Simulation summary

* FeV2(PO4)3 [P-1]: r2SCAN+U electron effective mass in a direction tilted 19 degrees from the perpendicular to the ab plane 12 m0, effective mass of electrons at an angle of 19° to the crystallographic a axis 16 m0, m_e* at 23° from the (010) plane normal 21 m0
* MgSe [R-3m]: r2SCAN+rVV10 electron effective mass in the ab plane 0.24 m0, electron m* (∥ c) 0.32 m0
* Tl3Zn2NiF9 [P-3m1]: r2SCAN+U electron effective mass in the ab plane 1.6 m0, electron m* (∥ c) 2.9 m0
* Sr3Co2O5Cl2 [Imm2]: r2SCAN+U electron m* (∥ c) 2.0 m0, effective electron mass in the a direction 7.3 m0
* C16H18N2Zn [P-1]: r2SCAN+rVV10 electron m* at 15° relative to the c axis 7.8 m0, electron mass 25° off the [110] direction 12 m0, electron mass 23° off the [1−10] direction 23 m0
* Ag2TeF6 [P42/mnm]: DFT-r2SCAN electron effective mass in the ab plane 1.1 m0, electron m* (∥ c) 15 m0
* LaBS3 [P21/m]: DFT-r2SCAN electron effective mass m_e* along the b direction 0.59 m0, electron mass 16° off the [10−1] direction 1.9 m0, electron effective mass along [101] 2.6 m0
* CsY(SeO3)Cl2 [P21/c]: r2SCAN+rVV10 electron effective mass m_e* along the b direction 3.3 m0, effective electron mass in the a direction 4.3 m0